| formula | space group | theory | remark | result |
|---|---|---|---|---|
| cubic TaMn2Al | Fm-3m | SevenNet-0 (machine-learned potential) | - | unit cell volume (Z = 4) 216.0 Å³ |
| triclinic HgInBr4 | P-1 | r²SCAN+rVV10 | - | cell volume 391.2 Å³; number of formula units Z 2 |
| Ir2Ag3 | R-3m | DFT (r2SCAN) | - | unit-cell volume (hexagonal axes, Z = 3) 236.8 Å³ |
| orthorhombic Nb4SiC2 | Cmcm | DFT (r2SCAN) | - | unit cell volume (28 atoms) 381.9 Å³ |
| trigonal Ga3AlAs4 | P3m1 | GFN1-xTB (tight binding) | - | unit cell volume (8 atoms) 187.3 Å³ |
| monoclinic Al2Te2S | Cc | r²SCAN+rVV10 | - | unit cell volume 578.8 Å³; number of formula units Z 4; volume per atom 28.94 Å³ |
| triclinic CaCu2In2S5 | P1 | PET-OMAD-S (machine-learned potential) | - | cell volume (20 atoms) 446.5 Å³ |
| monoclinic C6H8N4O6S2 | C2/c | r²SCAN+rVV10 | - | cell volume V 1008 Å³; number of formula units Z 4; volume per atom 9.690 Å³ |
| rhombohedral niobium gallium carbide | R3m | r²SCAN+SOC | - | unit cell volume (hexagonal axes) 172.9 Å³; number of formula units Z 3; volume per atom 14.41 Å³ |
| cubic Pb2TiSiO6 | Fm-3m | DFT (PBEsol) | - | unit cell volume (Z = 4) 441.6 Å³ |
| TiPt5P | P4/mmm | vdW-DF-C09 | - | unit cell volume 105.9 Å³; number of formula units Z 1 |
| monoclinic RuPSe | P21/c | hybrid DFT (HSE06) | - | cell volume (Z = 4) 192.3 Å³; volume per atom 16.03 Å³ |
| InSb | P-3m1 | r²SCAN+rVV10 | - | unit cell volume (4 atoms) 132.6 Å³ |
| ZrNbTa2Ge2 | P4mm | DFT (r2SCAN) | - | cell volume (Z = 1) 107.6 Å³ |
| trigonal Sc2CF2 | P-3m1 | r²SCAN+rVV10 | - | cell volume 60.70 Å³; number of formula units Z 1 |
| hexagonal Ti4ZnC2Sb | P-6m2 | vdW-DF-cx | - | volume of the conventional unit cell (8 atoms) 112.8 Å³ |
| monoclinic RbBaNbO4 | P21/c | DFT (r2SCAN) | - | unit cell volume 537.6 Å³; number of formula units Z 4 |
| TaVGe | P4/nmm | DFT (LDA) | - | cell volume V 88.22 Å³; number of atoms in the cell 6; volume per atom 14.70 Å³ |
| monoclinic Y3Te2 | C2/m | r²SCAN+rVV10 | - | unit-cell volume 620.6 Å³; number of atoms in the cell 20 |
| WVSn2S8 | C2/m | DFT (PBEsol) | - | conventional cell volume (Z = 2) 520.4 Å³; volume per atom 21.68 Å³ |
| D023 HfAl3 | I4/mmm | PET-OMATPES (a learned potential that was trained on r²SCAN), at its own relaxed structure and not DFT's | - | volume of the conventional unit cell (Z = 4) 269.1 Å³ |
| orthorhombic UNiC2 | Amm2 | DFT (r2SCAN) | - | unit cell volume (Z = 2) 99.28 Å³ |
| tetragonal Be2CdZn2Te5 | I-4m2 | HSEsol | - | unit cell volume 530.6 Å³; number of formula units Z 2 |
| tetragonal BaRhZn2Ga | P4/mmm | DFT (r2SCAN) | - | unit cell volume 114.1 Å³; number of atoms in the cell 5 |
| orthorhombic La2ScSn2 | Immm | r²SCAN+SOC | - | volume of the conventional unit cell (Z = 2) 307.3 Å³ |
| orthorhombic TaTi3Si8 | Pmm2 | DFT (PBEsol) | - | conventional cell volume 168.7 Å³; number of atoms in the cell 12 |
| orthorhombic GeSi3O8 | Pmmm | rigid-ion Morse (force field) | - | unit cell volume 103.4 Å³; number of formula units Z 1 |
| triclinic C8H7BrO2 | P-1 | MACE-MPA-0+D3(BJ) (machine-learned potential) | doubtful: it relaxed to a cell whose proportions differ from the given one's by over 8% | cell volume (36 atoms) 404.9 Å³; volume per atom 11.25 Å³ |
| rock-salt tantalum(IV) carbide | - | PET-MAD-S 1.6 (machine-learned potential) | - | volume of the unit cell (Z = 4) 88.81 Å³ |
| tetragonal SrFe2P4 | I4/mmm | DFT (r2SCAN) | - | cell volume V 233.1 Å³; number of atoms in the cell 14; volume per atom 16.65 Å³ |
| orthorhombic ScSI | Pmmn | r²SCANh | - | volume of the unit cell 186.5 Å³; number of atoms in the cell 6; volume per atom 31.09 Å³ |
| MgGa3Al | Cmce | DFT (r2SCAN) | - | unit cell volume 732.8 Å³; number of atoms in the cell 40 |